r2SCAN predicts that TaInN2 (P4/nmm) has a volume of the conventional unit cell (Z = 2) of 122.2 Å³ and a volume per atom of 15.27 Å³.
r2SCAN predicts that Al2In2Ti3Hf (I4mm) has a volume of the conventional unit cell of 289.7 Å³ and a number of formula units Z of 2.
PET-OMAD-S+D3(BJ) (machine-learned potential) gives trigermanium tetranitride (I-43d) a volume of the conventional unit cell (28 atoms) of 310.9 Å³.
MACE-MPA-0 (machine-learned potential) gives Zn3Cd2SSe4 (R3m) a volume of the conventional unit cell (hexagonal axes) of 764.3 Å³ and a number of formula units Z of 3.
r2SCAN gives GaMnAg2Te4 (Pmn2_1) a volume of the conventional unit cell of 493.1 Å³, a number of formula units Z of 2 and a volume per atom of 30.82 Å³.
MS2 gives AgLaSb2 (P4/nmm) a volume of the conventional unit cell (8 atoms) of 207.0 Å³.
HSE06 gives Ir3VY2 (R-3m) a volume of the conventional unit cell (hexagonal axes) of 316.1 Å³ and a number of atoms in the cell of 18.
PBE predicts that Pd8In3Bi (P-6m2) has a volume of the conventional unit cell (Z = 1) of 212.0 Å³.